Q: What does r2SCAN give for Ga₂ZnSiAs₄ (I4̄2m, No. 121)?
A: The shortest Si–As bond length is 2.37 angstrom, the shortest Ga–As bond length is 2.45 angstrom and the shortest Zn–As bond length is 2.45 angstrom.

Task: estimate the r²SCAN+rVV10 result for K2HfSb2O6 (P-3m1).
Answer: shortest Sb–O bond length 1.93 angstrom, shortest Hf–O bond length 2.07 angstrom and shortest K–O bond length 2.83 angstrom

Task: estimate the r2SCAN result for LaZn12 (I4/mmm).
Answer: shortest Zn–Zn distance 2.55 angstrom and shortest La–Zn bond length 3.18 angstrom

Q: What does r²SCAN+U give for UGaCsI₆ (P3̄1c, No. 163)?
A: The shortest U–I bond length is 3.03 angstrom, the shortest Ga–I bond length is 3.24 angstrom and the shortest Cs–I bond length is 3.87 angstrom.

Task: estimate the r2SCAN result for La3Rh (Pnma).
Answer: shortest La–Rh bond length 2.77 angstrom

Task: estimate the r²SCAN+U result for Na2CrCl6 (P21/c).
Answer: shortest Cr–Cl bond length 2.28 angstrom and shortest Na–Cl bond length 2.79 angstrom

Task: estimate the r2SCAN result for PdNi₂Si₂ (P4/mbm, No. 127).
Answer: shortest Ni–Si bond length 2.35 angstrom and shortest Pd–Si bond length 2.49 angstrom

Task: estimate the r2SCAN result for K₂OsO₆H₄ (I4/mmm, No. 139).
Answer: shortest O–H bond length 0.96 angstrom, shortest Os–O bond length 1.77 angstrom and shortest K–O bond length 2.84 angstrom

Q: What does r2SCAN give for Zn₃Hf (R3̄m, No. 166)?
A: The shortest Zn–Zn distance is 2.71 angstrom and the shortest Hf–Zn bond length is 2.77 angstrom.

Task: estimate the r2SCAN result for NiPd4CuGa2 (P4/mmm).
Answer: shortest Ni–Pd bond length 2.60 angstrom, shortest Pd–Ga bond length 2.60 angstrom and shortest Pd–Cu bond length 2.61 angstrom

Task: estimate the r2SCAN result for Ga₃PdMg₂ (P6₃/mmc, No. 194).
Answer: shortest Ga–Ga distance 2.57 angstrom, shortest Pd–Ga bond length 2.62 angstrom and shortest Mg–Ga bond length 3.02 angstrom

Task: estimate the r2SCAN result for Ag₂PtCa₈ (C2/m, No. 12).
Answer: shortest Ca–Pt bond length 3.01 angstrom and shortest Ca–Ag bond length 3.07 angstrom

Task: estimate the r2SCAN result for AlIr₃La₂ (R3̄m, No. 166).
Answer: shortest Ir–Al bond length 2.61 angstrom and shortest La–Ir bond length 2.97 angstrom

Task: estimate the r2SCAN result for 8H-ZnS (P63mc).
Answer: shortest Zn–S bond length 2.33 angstrom

Q: What does r2SCAN give for AgPtCa₂ (Fm3̄m, No. 225)?
A: The shortest Ca–Ag bond length is 3.08 angstrom and the shortest Ca–Pt bond length is 3.08 angstrom.

Task: estimate the r2SCAN result for Zn₂Pt₂Ni₅ (P1̄, No. 2).
Answer: shortest Ni–Zn bond length 2.50 angstrom, shortest Ni–Pt bond length 2.52 angstrom and shortest Ni–Ni distance 2.53 angstrom

Task: estimate the r2SCAN result for Nb₃Ba₂FrO₁₀ (P4/mmm, No. 123).
Answer: shortest Nb–O bond length 1.75 angstrom, shortest Ba–O bond length 2.76 angstrom and shortest Fr–O bond length 3.25 angstrom

Task: estimate the r2SCAN result for YbP₅ (P2₁, No. 4).
Answer: shortest P–P distance 2.17 angstrom and shortest Yb–P bond length 2.88 angstrom

Task: estimate the r²SCAN+rVV10 result for C14H28Al4B2Br14N4 (P-1).
Answer: shortest H–C bond length 1.09 angstrom, shortest H–B bond length 1.18 angstrom, shortest N–C bond length 1.35 angstrom and shortest Al–Br bond length 2.27 angstrom

Task: estimate the r2SCAN result for Al₃Fe₄Ta (P4/mmm, No. 123).
Answer: shortest Fe–Al bond length 2.49 angstrom and shortest Ta–Fe bond length 2.61 angstrom

Q: What does r²SCAN+U give for K2CrF5 (Pnma)?
A: The shortest Cr–F bond length is 1.87 angstrom and the shortest K–F bond length is 2.62 angstrom.

Task: estimate the r2SCAN result for Mn₂CrGeN (P4̄m2, No. 115).
Answer: shortest Mn–N bond length 1.99 angstrom, shortest Cr–N bond length 2.02 angstrom and shortest Mn–Ge bond length 2.74 angstrom

Q: What does r2SCAN give for Y2Pd3Au2 (C2/m)?
A: The shortest Y–Pd bond length is 2.85 angstrom and the shortest Pd–Au bond length is 2.91 angstrom.

Q: What does r2SCAN give for BaPtZn2 (R3m)?
A: The shortest Pt–Zn bond length is 2.57 angstrom, the shortest Zn–Zn distance is 2.64 angstrom and the shortest Ba–Zn bond length is 3.17 angstrom.

Q: What does r²SCAN+rVV10 give for BaPuO₈Te₂ (C2/m, No. 12)?
A: The shortest Pu–O bond length is 1.79 angstrom, the shortest Te–O bond length is 1.84 angstrom and the shortest Ba–O bond length is 2.60 angstrom.

Q: What does r2SCAN give for Ga₂NiLa₈ (C2/m, No. 12)?
A: The shortest La–Ni bond length is 2.97 angstrom and the shortest La–Ga bond length is 3.16 angstrom.

Task: estimate the r²SCAN+rVV10 result for TaKFr₂Po₄ (I4̄2m, No. 121).
Answer: shortest Ta–Po bond length 2.71 angstrom, shortest K–Po bond length 3.49 angstrom and shortest Fr–Po bond length 3.85 angstrom

Task: estimate the r²SCAN+rVV10 result for RuRb₂BrCl₅ (I4mm, No. 107).
Answer: shortest Ru–Cl bond length 2.33 angstrom, shortest Ru–Br bond length 2.49 angstrom and shortest Rb–Br bond length 3.49 angstrom

Task: estimate the r2SCAN result for Pt₃P₂ (C2/c, No. 15).
Answer: shortest Pt–P bond length 2.30 angstrom

Q: What does r2SCAN give for NbZr₂Mg (P4/mmm, No. 123)?
A: The shortest Zr–Nb bond length is 2.95 angstrom and the shortest Mg–Zr bond length is 3.12 angstrom.

Task: estimate the r2SCAN result for ScCoAl2 (Pnma).
Answer: shortest Co–Al bond length 2.38 angstrom and shortest Sc–Co bond length 2.57 angstrom

Task: estimate the r2SCAN result for Al₂Ga (Pnma, No. 62).
Answer: shortest Ga–Al bond length 2.80 angstrom